r2SCAN+rVV10 gives a-Zn$_{23.2}$Ga$_{21.4}$O$_{55.4}$ (remark: a learned potential made the glass; this method failed its lab check; its conductivities tend to be low) a thermal conductivity at 300 K from Allen-Feldman theory of 0.787 W/(m·K) and a thermal diffusivity D at T = 300 K of 0.303 mm²/s.

r2SCAN+rVV10 predicts that a-Hf$_{36.5}$Si$_{1.9}$O$_{30.8}$N$_{30.8}$ (remark: a learned potential made the glass; this method failed its lab check; its conductivities tend to be low) has a thermal conductivity at 300 K from Allen-Feldman theory of 0.835 W/(m·K) and a thermal diffusivity D at T = 300 K of 0.337 mm²/s.